{"compound": "α-aluminum(III) oxide", "system": "As dopant on an O site (As_O)", "method": "r2SCAN with HSE06 band edges", "remark": "further charges may be stable", "emission FWHM at 300 K for hole capture in charge state -1 [eV]": 0.77}
{"compound": "KDyS2", "space_group": "R-3m", "system": "K on Dy's site", "method": "r2SCAN+rVV10 with HSE06 band edges", "remark": "further charges may be stable", "photoluminescence linewidth at 300 K for recombination of a conduction-band electron with the defect in charge state -1 [eV]": 0.40}
{"compound": "Sn3F8", "space_group": "P21/c", "system": "S on F's site, site 4e at 0.31 0.04 0.14", "method": "r2SCAN+rVV10 with HSE06 band edges", "photoluminescence linewidth at 300 K for recombination of a conduction-band electron with the defect in charge state 0 [eV]": 0.66}
{"compound": "quartz (silicon(IV) oxide)", "space_group": "P3₂21", "system": "Zn dopant on a Si site (Zn_Si)", "method": "HSE06", "photoluminescence linewidth at 300 K for recombination of a conduction-band electron with the defect in charge state -1 [eV]": 0.73}
{"compound": "rhombohedral moly disulfide", "system": "Cl dopant on a S site (Cl_S), Wyck. 3a, frac. coords. 0 0 0.42", "method": "r2SCAN+rVV10 with HSE06 band edges", "emission FWHM at 300 K for hole capture in charge state 0 [eV]": 0.18}
{"compound": "tetrabasic lead sulfate (Pb₅O₄(SO₄))", "system": "Tl dopant on a Pb site (Tl_Pb), at (0.38, 0.06, 0.62) on a 4e lattice site", "method": "r2SCAN with HSE06 band edges", "photoluminescence linewidth at 300 K for recombination of a conduction-band electron with the defect in charge state 0 [eV]": 0.58}
{"compound": "tetragonal PTO", "space_group": "P4mm, no. 99", "system": "substitutional terbium impurity at the lead site", "method": "HSE06", "remark": "further charges may be stable", "emission FWHM at 300 K for hole capture in charge state 0 [eV]": 0.62}
{"compound": "wurtz-kesterite Ag₂CdSnS₄", "system": "S vacancy (V_S), Wyck. 2a, frac. coords. 0.37 0.15 1.0", "method": "r2SCAN+rVV10 with HSE06 band edges", "remark": "further charges may be stable", "photoluminescence linewidth at 300 K for recombination of a conduction-band electron with the defect in charge state +2 [eV]": 0.37}
{"compound": "calcium tin oxide Ca₆SnO₈", "space_group": "Fm3̄m", "system": "Cl dopant on an O site (Cl_O), at (0.22, 0, 0) on a 24e lattice site", "method": "r2SCAN with HSE06 band edges", "remark": "further charges may be stable", "emission FWHM at 300 K for hole capture in charge state -1 [eV]": 0.66}
{"compound": "calcium zirconium oxide Ca₂Zr₃O₈", "space_group": "C2/m", "system": "Ce dopant on a Ca site (Ce_Ca)", "method": "r2SCAN with HSE06 band edges", "remark": "further charges may be stable", "emission FWHM at 300 K for hole capture in charge state +1 [eV]": 0.64}
{"compound": "tetragonal strontium hafnium oxide", "space_group": "I4/mcm", "system": "N dopant on an O site (N_O), Wyck. 4a, frac. coords. 0 0 0.25", "method": "r2SCAN with HSE06 band edges", "remark": "The perfect crystal gains by a distortion that a defect or a carrier set off in another calculation, so it is probably unstable at 0 K, and these numbers are for the undistorted form", "photoluminescence linewidth at 300 K for recombination of a conduction-band electron with the defect in charge state 0 [eV]": 0.69}
{"compound": "rubidium yttrium oxide RbYO₂", "space_group": "R3̄m", "system": "C dopant on an O site (C_O)", "method": "r2SCAN with HSE06 band edges", "remark": "further charges may be stable", "photoluminescence linewidth at 300 K for recombination of a conduction-band electron with the defect in charge state +1 [eV]": 0.54}
{"compound": "ordered Mg₀.₇₅Cd₀.₂₅Te", "space_group": "P4̄m2", "system": "Te self-interstitial (Teᵢ)", "method": "r2SCAN+rVV10 with HSE06 band edges", "photoluminescence linewidth at 300 K for recombination of a conduction-band electron with the defect in charge state +1 [eV]": 0.26}
{"compound": "P6 S18 Zn4", "space_group": "C2/m", "system": "F dopant on a S site (F_S), on the 8j site with fractional coordinates 0.08, 0.35, 0.34", "method": "r2SCAN+rVV10 with HSE06 band edges", "emission FWHM at 300 K for hole capture in charge state -1 [eV]": 0.45}
{"compound": "alpha-germanium(II) telluride", "space_group": "R3m", "system": "Te vacancy (V_Te)", "method": "r2SCAN+rVV10 with HSE06 band edges", "emission FWHM at 300 K for hole capture in charge state +1 [eV]": 0.19}
{"compound": "calcium bismuth vanadium oxide Ca₂BiVO₆", "space_group": "Cmc2₁", "system": "O vacancy (Vac_O), 8b (0.15, 0.5, 0.75)", "method": "r2SCAN with HSE06 band edges", "remark": "further charges may be stable", "emission FWHM at 300 K for hole capture in charge state 0 [eV]": 0.55}
{"compound": "silver phosphide AgP₁₅", "space_group": "P1̄", "system": "O dopant on a P site (O_P), 2i position, fractional coordinates 0.37, 0.55, 0.63", "method": "r2SCAN+rVV10 with HSE06 band edges", "emission FWHM at 300 K for hole capture in charge state -1 [eV]": 0.25}
{"compound": "ordered MgSn₀.₅Ge₀.₅N₂", "space_group": "Pmn2₁", "system": "Ge vacancy (V_Ge)", "method": "r2SCAN with HSE06 band edges", "emission FWHM at 300 K for hole capture in charge state +1 [eV]": 0.48}
{"compound": "B-ditantalum pentoxide", "system": "H dopant on an O site (H_O), crystallographic site 8f, atomic coordinates (0.11, 0.45, 0.97)", "method": "HSE06", "remark": "further charges may be stable", "emission FWHM at 300 K for hole capture in charge state 0 [eV]": 0.65}
{"compound": "Ba1 F4 Ge1 O1", "space_group": "Pbcm", "system": "Cl dopant on an O site (Cl_O)", "method": "r2SCAN with HSE06 band edges", "emission FWHM at 300 K for hole capture in charge state -1 [eV]": 0.84}
{"compound": "Ca2 O10 Si2 Sn1 Ti1", "space_group": "P1̄", "system": "P dopant on a Si site (P_Si)", "method": "r2SCAN with HSE06 band edges", "remark": "further charges may be stable", "emission FWHM at 300 K for hole capture in charge state 0 [eV]": 0.71}
{"compound": "LiAlSi2O6", "space_group": "C2/c", "system": "Si on Al's site", "method": "r2SCAN with HSE06 band edges", "emission FWHM at 300 K for hole capture in charge state -1 [eV]": 0.93}
{"compound": "ordered inverse spinel dizinc stannate", "space_group": "P4₁22", "system": "Zn antisite on the Sn site (Zn_Sn)", "method": "r2SCAN with HSE06 band edges", "remark": "further charges may be stable", "emission FWHM at 300 K for hole capture in charge state -2 [eV]": 0.42}
{"compound": "strontium copper scandium sulfide SrCuScS₃", "space_group": "Cmcm", "system": "Fe dopant on a Sc site (Fe_Sc)", "method": "r2SCAN with HSE06 band edges", "remark": "further charges may be stable", "photoluminescence linewidth at 300 K for recombination of a conduction-band electron with the defect in charge state 0 [eV]": 0.32}